Simulation summary

compound; symmetry; system; observed; functional; computed band gap E_g [eV]
Be2(BO3)(OH)·H2O; P1; -; -; HSE; 7.48
Y2WO6; P212121; -; -; HSE; 4.82
CaRh6SiSb3; P-6m2; -; -; r²SCAN; 0.00
MnH2Br4; P-1; -; -; HSE; 4.23
ZnSbAs; P3m1; ε_biax = -4.5% in the (0001) plane; -; HSE; 0.00
Ge3ZnS3Se; R3m; -; -; BEEF-vdW; 0.00
Al2Se3; I41md; -; Al2Se3 (defect wurtzite, P63mc): band gap 3.1 eV (300 K); HSE; 3.44
NaLiAg2I4; I-4; -; -; HSE; 3.65
LiH; P63/mmc; -; -; GGA-PBEsol; 1.54
CsBe2SbCl8; R-3; -; -; HSE; 4.25
Mg2Pb3S3Se2; R-3m; -; -; M08-HX; 3.09
KOsOCl4; C2/m; -; -; HSE; 1.53
Rb4Zn6Ga4SnBi8Sb4; I-42m; -; -; HSE; 0.75
Sc4Cu3; R-3m; at the lattice parameters of Sc4Ir3; -; r²SCAN; 0.00
Ca4HgCl8; C2/m; -; -; HSE; 4.50
Co2B; I4/mcm; +1% [110] uniaxial strain, lateral dimensions fixed; unstrained Co2B (I4/mcm): band gap 0 eV (a metal, no gap); GGA-PBEsol; 0.00
VRh (001) surface; P2/m; 19.5 Å slab; -; mBEEF; 0.00
K3TlNp2O9; P-3m1; -; -; HSE; 2.90
BaHfAs2O8; P-3m1; at the lattice parameters of BaHfV2O8; -; DD-r2SCANH; 6.92
ZrZn2; Fd-3m; at the lattice parameters of ZrCo2; unstrained ZrZn2 (cubic Laves, MgCu2 type, Fd-3m): band gap 0 eV (a metal, no gap); r²SCAN; 0.00
wurtzite BeO; -; uniaxial strain ε = +3.6% along [1-100]; unstrained BeO (P63mc): band gap 10.5 eV; r²SCAN; 8.20
MgHg2SSe2; P3m1; -; -; LDA; 0.00
ZrNbPt2Pd4; P4/mmm; -; -; HSE; 0.00
Li2CaSi; F-43m; -; -; GGA-PBEsol; 0.27